MgO (space group R-3m) by rigid-ion Morse (force field) → energy relative to the rocksalt structure 54.15 meV/atom